DFT results

Formula	Symmetry	Theory	Result
Hf2B2O7	P-1, No. 2	r2SCAN	unit-cell volume (44 atoms) 399.5 Å³
GaAlNP	P3m1, No. 156	SevenNet-0 (machine-learned potential)	cell volume (4 atoms) 64.92 Å³
SrZn2Sb2	P-3m1, No. 164	r2SCAN	volume of the conventional unit cell 136.3 Å³; number of formula units Z 1; volume per atom 27.26 Å³
LiCdCl3	Pnma, No. 62	r2SCAN+rVV10	volume of the conventional unit cell (20 atoms) 458.4 Å³
Pd6GaSb	P4/mmm	r2SCAN	unit cell volume 123.3 Å³; number of formula units Z 1
SrB2O4	Pbcn, No. 60	r2SCAN	volume of the unit cell (28 atoms) 344.1 Å³; volume per atom 12.29 Å³
Mn6GeSi	C2/m	r2SCAN	unit cell volume 211.7 Å³; number of formula units Z 2
Zr3Si2	P4/mbm, No. 127	PET-OMat-S (machine-learned potential)	unit cell volume 187.4 Å³; number of atoms in the cell 10
Ba2Ag2ZnO2Se2	I4/mmm	SevenNet-0+D3(BJ) (machine-learned potential)	unit cell volume (18 atoms) 357.3 Å³
LiBaMgAlSiN4	I-4, No. 82	r2SCAN	volume of the conventional unit cell (Z = 8) 868.3 Å³; volume per atom 12.06 Å³
Ag11V4O16	P-1, No. 2	r2SCAN	conventional cell volume 455.4 Å³; number of atoms in the cell 31; volume per atom 14.69 Å³
CoSn	P6_3/mmc, No. 194	LAK	cell volume (4 atoms) 70.30 Å³; volume per atom 17.58 Å³
B2NP	P3m1	LDA	unit cell volume (Z = 3) 118.9 Å³
KTaWO6	Ima2, No. 46	r2SCAN	volume of the conventional unit cell 564.8 Å³; number of formula units Z 4
SrHfCu10	P6/mmm, No. 191	SevenNet-l3i5 (machine-learned potential)	cell volume V (Z = 1) 178.0 Å³
Al2CS	R3m	PBE	unit cell volume (hexagonal axes, 12 atoms) 189.0 Å³; volume per atom 15.75 Å³